PtAu3 in C2/m by DFT (PBEsol) → min. optical phonon freq. at Γ (imag. as negative) 65.36 1/cm
Ga8N5P3 in P3m1 by DFT (PBEsol) → min. optical phonon freq. at Γ (imag. as negative) 44.99 1/cm
niobium gallium nitride NbGaN2 in No. 156 by DFT (PBEsol) → min. optical phonon freq. at Γ (imag. as negative) 100.3 1/cm
intermetallic Ba2SrNa in No. 99 by PET-MAD-S 1.6 (machine-learned potential) → min. optical phonon freq. at Γ (imag. as negative) 42.81 1/cm
intermetallic Ni4Ag in No. 166, using the Pd4Ag cell parameters by DFT (PBEsol) → min. optical phonon freq. at Γ (imag. as negative) -35.55 1/cm
intermetallic Co2Pt3Ni2 in No. 160 by SevenNet-l3i5 (machine-learned potential) → min. optical phonon freq. at Γ (imag. as negative) 20.21 1/cm
intermetallic Zr2Ni2Sn in No. 65, (010) in-plane biaxial strain of +1.5% by DFT (LDA) → min. optical phonon freq. at Γ (imag. as negative) 88.22 1/cm
Sn2GeSSe5 in No. 156, +3.6% shear, axes [11-20] and [1-100] by PET-MAD-S 1.6+D3(BJ) (machine-learned potential) → min. optical phonon freq. at Γ (imag. as negative) 10.08 1/cm
post-perovskite MgSiO3 by MACE-MPA-0 (machine-learned potential) → min. optical phonon freq. at Γ (imag. as negative) 194.3 1/cm
intermetallic MoRh3Ga2 in No. 123 by DFT (r2SCAN) → min. optical phonon freq. at Γ (imag. as negative) 91.51 1/cm
ordered BaS0.5Te0.5 in No. 166 by DFT (r2SCAN) → min. optical phonon freq. at Γ (imag. as negative) 70.36 1/cm, directionally averaged lattice thermal conductivity κ_L at room temperature 2.929 W m⁻¹ K⁻¹, 300 K lattice thermal conductivity (LTC) transverse to the c axis 2.748 W m⁻¹ K⁻¹, phonon thermal conductivity along the c-axis at room temperature 3.289 W m⁻¹ K⁻¹, average κ_L at room temperature (isotopically pure) 2.956 W m⁻¹ K⁻¹
NaAgMgSnS4 in No. 82 by DFT (r2SCAN) → min. optical phonon freq. at Γ (imag. as negative) 50.28 1/cm, orientationally averaged electronic relative permittivity ε_r,∞ 4.700, polarization-averaged long-wavelength refractive index 2.168
intermetallic YTiAl4 in No. 216 by DFT (PBEsol) → min. optical phonon freq. at Γ (imag. as negative) 153.7 1/cm, λ 0.112, average distance an electron travels between collisions at room temperature 13.79 nm
wolframite-type NiMoO4 in P2/c, +1% biaxial strain in the (010) plane by MACE-MPA-0 (machine-learned potential) (remark: not the ground state) → min. optical phonon freq. at Γ (imag. as negative) 87.11 1/cm
intermetallic ZrPdAuTl in No. 216 by DFT (PBEsol) → min. optical phonon freq. at Γ (imag. as negative) 87.42 1/cm
calcium rhodium aluminum silicide CaRh2AlSi in No. 107, external pressure of 5 GPa by DFT (r2SCAN) → min. optical phonon freq. at Γ (imag. as negative) 174.4 1/cm